{"formula": "In2Ni4LaCa", "sg": "Pmm2", "case": "neutral lanthanum-on-indium antisite defect (La_In) (site 1 of 2), periodic cell with 32 atoms", "xc": "MS-B86bl", "DOS within ~0.4 eV of EF [states/eV per atom]": 0.722}
{"formula": "HfGeS", "sg": "I4/mmm", "xc": "r2SCAN", "centroid of the occupied S 3p PDOS (EF = 0) [eV]": -5.44}
{"formula": "AlB2-type ZrB2", "case": "dilute Si solute", "xc": "r2SCAN", "remark": "it replaces B", "enthalpy of solution at saturation [eV]": 1.58, "ΔV [Å³ per solute atom]": 8.7, "binding energy Eb of the most strongly bound adjacent solute–vacancy pair [eV]": 1.35}
{"formula": "MnInB2O6", "sg": "P-1", "xc": "r2SCAN+U", "2p-projected electron count per B site in the occupied bands": 1.0, "boron 2p band centre (filled states only, valence band top at zero) [eV]": -5.28, "2p-projected electron count per O site in the occupied bands": 4.9, "oxygen 2p band centre (filled states only, valence band top at zero) [eV]": -3.68}
{"formula": "CrCoIrAl", "sg": "F-43m", "xc": "r2SCAN", "E_form [eV atom⁻¹]": -0.45}
{"formula": "U2CeTl3Te6", "sg": "C2/m", "xc": "r2SCAN+rVV10", "effective mass of electrons along the crystallographic b axis [m₀]": 22, "me* at 20° from a [m₀]": 30}
{"formula": "CuFr2O2", "sg": "I4/mmm", "xc": "r2SCAN+rVV10", "DOS at EF [per eV per atom]": 0.66}
{"formula": "Zn2Au4ZrSc2", "sg": "Amm2", "xc": "r2SCAN", "dNN(Au–Zn) [angstrom]": 2.61, "shortest Au–Au distance [angstrom]": 2.84, "dNN(Sc–Au) [angstrom]": 2.84, "dNN(Zr–Au) [angstrom]": 2.89}
{"formula": "Li7Ge2", "sg": "Cmmm", "xc": "r2SCAN", "Ge 4s PDOS at EF (states/eV/Ge atom)": 0.010, "Ge 4p PDOS at EF (states/eV/Ge atom)": 0.23}
{"formula": "L12-ordered CuAu3", "case": "chromium incorporated on the gold sublattice (Cr_Au), doped with 8.33% chromium", "xc": "PBEsol", "lattice constant a [angstrom]": 3.962, "average of the 12 shortest interatomic distances from the doping site [angstrom]": 2.773, "relative variation of the volume per atom [%]": -0.993}
{"formula": "AuMgY4", "sg": "F-43m", "xc": "r2SCAN", "DOS at EF [per eV per atom]": 1.07}
{"formula": "Pt3Ga on Ge(001)", "xc": "r2SCAN", "interfacial energy per unit area (γ_int) [J m-2]": -0.07}